r2SCAN predicts that ZrV3Ru4 (P4/mmm) (remark: another spin order may be lower) has a net magnetic moment of 2.68 μB per formula unit.
PBEsol predicts that MgCo3O4 (#38) (remark: not the ground state) has a magnetic moment of 8.85 μB per formula unit.
r2SCAN predicts that NaLi4Sc6Cr3O6(CO3)10 (#147) (remark: the magnetic order is undecided) has a total magnetic moment per formula unit of 3.0 μB.
r2SCAN predicts that KCu2NbS4 (#40) has a total spin moment of 0.00 μB/formula unit.
rev-vdW-DF2+SOC gives Ba2CeRuO6 (#225) (remark: other calculations of this phase find no net moment) a magnetic moment per formula unit of 1.97 μB.
r2SCAN predicts that Ru5CoAl4 (#123) (remark: another spin order may be lower) has a magnetic moment per formula unit of 4.14 μB.
r2SCAN gives Ba2FeNbO6 (Fm-3m) (remark: other calculations of this phase find no net moment) a magnetic moment of 5.0 μB per formula unit.
r2SCAN predicts that LaCuZrN2 (P-1) has a net moment of 0.00 μB/formula unit.
r2SCAN gives BaGe4O9 (P321) a magnetic moment per formula unit of 0.00 μB.
r2SCAN+rVV10 predicts that Cs20Ag8BiCu2Ta9Te40 (#22) has a total magnetic moment of 0.00 μB/formula unit.
r2SCAN gives Ba6Ga2Bi (#71) a total spin moment of 0.00 μB per formula unit.
PBE+U gives Na2Fe2O3F2 (#12) a net magnetic moment of 0.00 μB per formula unit.